Simulation summary

FeBO3 (ferric borate) in #14 by r2SCAN+U shifted to the HSE06 gap → threshold energy for direct absorption of 1 per micrometer 3.86 eV, calculated absorption onset relative to the band gap 0.05 eV, threshold energy for direct absorption of 10 per micrometer 3.96 eV, linear absorption coefficient (direct transitions, 589 nm) 0.00 per μm, ideal solar conversion efficiency of a 0.5 micron thick PV cell without phonon-assisted absorption 0.2 %